Calculated properties

GdNiIn [P-62m] / r2SCAN / theoretical band-gap energy 0.00 eV
BaLiAsP6 [#11] / an optimally tuned hybrid with spin-orbit coupling / theoretical band-gap energy 2.53 eV